Computed values

We ran r²SCAN on NaOsO₃ in Pnma and found that its S_vib(50 K) is 4.0 J/(mol K), its S_vib(100 K) is 21.5 J/(mol K), its S_vib(200 K) is 63.5 J/(mol K), its S_vib(298 K) is 99.0 J/(mol K), its S_vib(600 K) is 175.0 J/(mol K) and its S_vib(1000 K) is 235.5 J/(mol K).

We ran r2SCAN+U on Ag₃CoPd₃O₈ in C2/m and found that its energy above the ground-state hull is 123 meV atom⁻¹, its density of states at the Fermi level is 0.21 per eV per atom, its γ_band is 7.5 mJ/(mol K²) and its mass density is 7.47 g/cc.

We ran r²SCAN on Na₃CrPu₃S₈ in R-3m and found that its energy above the ground-state hull is 25 meV atom⁻¹, its atomization energy per atom is 4.39 eV/atom, its density of states at the Fermi level is 0.52 per eV per atom, its γ_band is 18.3 mJ/(mol K²), its mass density is 5.16 g/cc and its formation energy with SOC is -1.714 eV/atom.

When hexagonal perovskite rubidium nickel chloride (RbNiCl3) is calculated with r2SCAN+U, the constant-volume heat capacity at 50 K is 48.0 J/(mol K), the constant-volume heat capacity at 100 K is 86.0 J/(mol K), the constant-volume heat capacity at 200 K is 112.0 J/(mol K), the constant-volume heat capacity at 298 K is 118.5 J/(mol K), the constant-volume heat capacity at 600 K is 123.0 J/(mol K) and the constant-volume heat capacity at 1000 K is 124.0 J/(mol K).